r²SCAN run on MgCu2Zn9 (P6/mmm) finished: reflectance (450 nm) = 75 %, reflectance (550 nm) = 71 %, reflectance (633 nm) = 72 %, reflectance (650 nm) = 72 %